B4 H16 K1 Yb1 in C2/c, (110) slab, outermost layer a half-occupied layer of K, subsurface 4 H by r2SCAN => average surface energy 0.11 J/m^2, energy of filled surface states above the top of the valence band 0.13 eV, isotropic part of the mean tensile surface stress -0.2 N/m
hexagonal tantalum heminitride in P-31m, (11-21) slab, outermost layer 3 Ta, subsurface 2 N and, on the other side, outermost layer N, subsurface 3 Ta by r2SCAN => average surface energy 2.47 J/m^2, isotropic part of the mean tensile surface stress 2.7 N/m
Ca1 Sn3 in Pm-3m, (110) slab, outermost layer 2 Sn, subsurface CaSn and, on the other side, outermost layer CaSn, subsurface 2 Sn by r2SCAN => average surface energy 0.51 J/m^2, isotropic part of the mean tensile surface stress 0.0 N/m
Cl3 H6 O6 Rb3 Te1 in R-3c, (02-21) slab, outermost layer Rb (out of RbHO2), subsurface H, O, HCl, RbCl, Cl (out of HCl) and RbHO2 and, on the other side, outermost layer H, subsurface O, H (out of HCl), HO2 (out of RbHO2) and Te by r2SCAN => average surface energy 0.20 J/m^2, energy of filled surface states above the top of the valence band 0.73 eV, isotropic part of the mean tensile surface stress 0.2 N/m
ordered Ge0.4375Si0.5625 in P1, (120) slab, outermost layer Ge3Si5, subsurface Ge4Si4 and, on the other side, outermost layer Ge4Si4, subsurface Ge3Si5 by r2SCAN => average surface energy 1.45 J/m^2, isotropic part of the mean tensile surface stress 0.3 N/m
Ag1 Ga1 Sr1 in P-6m2, (10-10) slab, outermost layer a half-occupied layer of Sr, subsurface Ag and, on the other side, outermost layer a half-occupied layer of Sr, subsurface Ga by r2SCAN => average surface energy 0.94 J/m^2, isotropic part of the mean tensile surface stress 0.4 N/m
Au3 La4 Pt1 in Pmm2, (001) slab, outermost layer La, subsurface Au and, on the other side, outermost layer La, subsurface Pt by r2SCAN => average surface energy 0.83 J/m^2, isotropic part of the mean tensile surface stress 1.3 N/m
GdCoSi3 in I4mm, (101) surface, ending in Si over Si and Co and, on the other side, ending in Gd over Si by r2SCAN => average surface energy 1.55 J/m^2, isotropic part of the mean tensile surface stress 1.7 N/m
Cd1 Ni4 Pr1 in F-43m, (111) slab, outermost layer a half-occupied layer of Cd, subsurface Ni and, on the other side, outermost layer a half-occupied layer of Cd, subsurface 3 Ni by r2SCAN => average surface energy 1.62 J/m^2, isotropic part of the mean tensile surface stress 1.4 N/m
Y3Mg2Ir2PtZn in Amm2, (001) surface, ending in half a plane of Zn over 2 Mg and, on the other side, ending in half a plane of Zn over 2 Y by r2SCAN => average surface energy 1.27 J/m^2, isotropic part of the mean tensile surface stress 1.6 N/m
antiperovskite Mn3PtN in Pm-3m, (111) slab, outermost layer a half-occupied layer of N, subsurface Mn3Pt by r2SCAN => average surface energy 1.80 J/m^2, isotropic part of the mean tensile surface stress 1.0 N/m
W3Mo in Fm-3m, (100) surface, ending in WMo over 2 W and, on the other side, ending in 2 W over WMo by r2SCAN => average surface energy 4.19 J/m^2, isotropic part of the mean tensile surface stress 2.6 N/m
GaIrS in Pmn21, (011) surface, ending in Ga over S and, on the other side, ending in S over Ir by r2SCAN => average surface energy 1.49 J/m^2, isotropic part of the mean tensile surface stress 0.2 N/m
La3Co2Zn2 in C2/m, (20-1) surface, ending in La over LaZn and, on the other side, ending in LaZn over Co by r2SCAN => average surface energy 0.93 J/m^2, isotropic part of the mean tensile surface stress 0.4 N/m
Ge1 O8 Sr6 in Fm-3m, (100) slab, outermost layer O, subsurface Sr4O2 and, on the other side, outermost layer Sr2GeO4, subsurface O by r2SCAN => average surface energy 0.45 J/m^2, energy of filled surface states above the top of the valence band 0.36 eV, isotropic part of the mean tensile surface stress 1.1 N/m
B4 Br23 Tb16 in C2/m, (11-1) slab, outermost layer Br (out of 3 Br), subsurface Br, Tb, 2 Br (out of 3 Br) and Tb and, on the other side, outermost layer Br (out of 3 Br), subsurface Br, Br, Tb, 2 Br (out of 3 Br) and Tb by r2SCAN+rVV10 => average surface energy 0.37 J/m^2, isotropic part of the mean tensile surface stress 0.1 N/m
O8 Sn1 Ti3 in P2, (100) slab, outermost layer 2 O, subsurface 2 Ti and, on the other side, outermost layer 2 O, subsurface TiSn by r2SCAN => average surface energy 1.64 J/m^2, isotropic part of the mean tensile surface stress -3.1 N/m
Sr1 Zn5 in P6/mmm, (10-10) slab, outermost layer Zn, subsurface 2 Zn and, on the other side, outermost layer SrZn, subsurface Zn by r2SCAN => average surface energy 0.91 J/m^2, isotropic part of the mean tensile surface stress 1.2 N/m
Laves phase U2Fe3Ge, (10-11) slab, outermost layer a half-occupied layer of U, subsurface UFe and, on the other side, outermost layer a half-occupied layer of U, subsurface 2 Fe by r2SCAN => average surface energy 1.80 J/m^2, isotropic part of the mean tensile surface stress 0.9 N/m
CaAu2Ge2 in I4/mmm, (101) surface, ending in Ca over Au and, on the other side, ending in Au over Ge by r2SCAN => average surface energy 0.77 J/m^2, isotropic part of the mean tensile surface stress 1.0 N/m
D03 Ta3W, (111) slab, outermost layer Ta, subsurface Ta and W and, on the other side, outermost layer Ta, subsurface W by r2SCAN => average surface energy 3.22 J/m^2, isotropic part of the mean tensile surface stress 2.0 N/m
Cu3Au-type PtCu3, (110) slab, outermost layer PtCu, subsurface 2 Cu and, on the other side, outermost layer 2 Cu, subsurface PtCu by r2SCAN => average surface energy 1.92 J/m^2, isotropic part of the mean tensile surface stress 1.4 N/m
Ba3 O7 Sc2 in I4/mmm, (103) slab, outermost layer O, subsurface Ba and ScO and, on the other side, outermost layer O, subsurface ScO by r2SCAN => average surface energy 0.94 J/m^2, isotropic part of the mean tensile surface stress 0.0 N/m
Al8 Ca1 Mn4 in I4/mmm, (101) slab, outermost layer Al, subsurface Al and Mn2Al2 and, on the other side, outermost layer CaMn2Al2, subsurface Al by r2SCAN => average surface energy 1.47 J/m^2, isotropic part of the mean tensile surface stress 0.3 N/m
Co1 Ga2 Mn1 in P4/mmm, (001) slab, outermost layer Mn, subsurface Ga and, on the other side, outermost layer Ga, subsurface Co by r2SCAN => average surface energy 1.62 J/m^2, isotropic part of the mean tensile surface stress -0.8 N/m
Cu2 Hf1 In2 Pd2 Ti1 in P-4m2, (101) slab, outermost layer 2 Cu, subsurface HfTi and, on the other side, outermost layer 2 In, subsurface 2 Pd by r2SCAN => average surface energy 1.65 J/m^2, isotropic part of the mean tensile surface stress 1.3 N/m
Cu1 Hg2 In1 Se4 in Cm, (20-1) slab, outermost layer a half-occupied layer of Hg, subsurface Cu and, on the other side, outermost layer a half-occupied layer of Hg, subsurface Se by r2SCAN+rVV10 => average surface energy 0.33 J/m^2, isotropic part of the mean tensile surface stress 0.3 N/m
Co5 Ge3 in Cmmm, (001) slab, outermost layer Co2Ge2, subsurface Co3Ge and, on the other side, outermost layer Co3Ge, subsurface Co2Ge2 by r2SCAN => average surface energy 1.68 J/m^2, isotropic part of the mean tensile surface stress 3.7 N/m
Co1 Nb3 S6 in P6322, (0001) slab, outermost layer Co, subsurface 3 S and, on the other side, outermost layer 3 S, subsurface 3 Nb by r2SCAN => average surface energy 0.64 J/m^2, isotropic part of the mean tensile surface stress -0.2 N/m
Ti3IrPtIn3 in P-6, (10-10) surface, ending in TiIn over In and Ir and, on the other side, ending in In over Pt by r2SCAN => average surface energy 1.43 J/m^2, isotropic part of the mean tensile surface stress 1.3 N/m
K2NiF4-type Sr2CoO4, (101) slab, outermost layer a half-occupied layer of O, subsurface CoO and, on the other side, outermost layer a half-occupied layer of O, subsurface Sr by r2SCAN => average surface energy 1.14 J/m^2, isotropic part of the mean tensile surface stress 0.2 N/m
ordered Hf0.75Ti0.25N in R-3m, (10-11) slab, outermost layer Hf, subsurface Hf, N and N and, on the other side, outermost layer Hf, subsurface N and N by r2SCAN => average surface energy 2.77 J/m^2, isotropic part of the mean tensile surface stress 0.6 N/m